Calculated properties

Compound, Symmetry, Case, Method, RPA relative energy of the ZrBeSi-type structure [meV atom⁻¹], Magnitude of the RPA energy difference from the ZrBeSi-type phase [meV atom⁻¹]
ScCuGe, F-43m, type: ZrBeSi, the RPA on a second structure type (on r2SCAN's orbitals), -43, 43